With r2SCAN meta-GGA, we obtain for HgAu₂SiSe₄ in I-42m a formation energy of -0.16 eV atom⁻¹.